ordered Si₀.₅Ge₀.₅ (P3m1, trigonal)
functional: GFN1-xTB (tight binding)
cell volume: 184.7 Å³
number of atoms in the cell: 8

beta-calcium nitride
functional: rev-vdW-DF2
cell volume (hexagonal axes, 30 atoms): 538.2 Å³

In4Al2As3Sb3 (P3m1)
functional: Hartree-Fock+SOC
cell volume: 368.8 Å³
number of formula units Z: 1

NbYN₂ (R3m, rhombohedral)
functional: DFT (r2SCAN)
cell volume (hexagonal axes): 148.2 Å³
number of atoms in the cell: 12
volume per atom: 12.35 Å³

SnLi₂Te₃ (Cmc2₁, orthorhombic)
functional: r²SCAN+rVV10
cell volume: 777.1 Å³
number of formula units Z: 4

Na2Si2O5 (Pna21)
functional: DFT (r2SCAN)
cell volume (Z = 4): 465.5 Å³

LaNbSi3 (P63/mmc)
functional: DFT (r2SCAN)
cell volume (10 atoms): 195.6 Å³

Sr2WCrO6 (P4/mmm)
functional: PET-OMat-S (machine-learned potential)
cell volume (Z = 1): 129.2 Å³
volume per atom: 12.92 Å³

PbAgDy (P6₃mc, hexagonal)
functional: PET-OMat-S (machine-learned potential)
cell volume (Z = 2): 151.1 Å³

CdLi₂GeSe₂Te₂ (Fmm2, orthorhombic)
functional: HSE12s
cell volume: 884.0 Å³
number of formula units Z: 4

Zr₃S₄ (Cmmm, orthorhombic)
functional: GFN1-xTB (tight binding)
cell volume (Z = 2): 304.4 Å³
volume per atom: 21.74 Å³

Ti₂V₂Si₃Ni (Pm, monoclinic)
functional: PET-OMat-S (machine-learned potential)
cell volume (8 atoms): 111.3 Å³